First-principles data

PtI2 (platinum diiodide) (#62); r2SCAN+rVV10, averaged at 300 K; average effective mass of holes: 1.19 m0
B2 AgSc (#221), +2% [001] uniaxial strain; r2SCAN; D(E) averaged from about 0.2 eV below to about 0.2 eV above EF: 0.718 states/eV per atom; average band velocity magnitude at EF: 5.159 10⁵ m/s; directionally averaged bare plasma frequency: 5.324 eV; ħω_p,ab: 5.280 eV; ωp ∥ c: 5.410 eV; direction-averaged ρλ: 10.09 10⁻¹⁶ Ω m²
rock-salt zirconium monocarbide (#225); PBE; D(E) averaged from about 0.2 eV below to about 0.2 eV above EF: 0.151 states/eV per atom; average band velocity magnitude at EF: 5.639 10⁵ m/s; directionally averaged bare plasma frequency: 3.196 eV; direction-averaged ρλ: 30.95 10⁻¹⁶ Ω m²
AlAs–InAs alloy (20% InAs) with Cd and Te doping concentrations of 10^19 and 10^18.7 cm⁻³, respectively, grown at 900 °C with anion share 0.73; VASP (PBEsol with hybrid band edges) (remark: in holes, at the solubility limit); log10 of the doping limit in cm⁻³: 17.79
GeI3 (#148); r2SCAN+rVV10; cell volume per atom: 35.4 A^3/atom
NbHfN (#129); r2SCAN; softest optical mode frequency at q = 0 (negative if unstable): 121.5 cm⁻¹
AlGa3P4 (P-43m); GFN1-xTB (tight binding); cell volume per atom: 22.2 A^3/atom
Mg7Si3O13 (#218); r2SCAN; ion-clamped dielectric constant: 2.52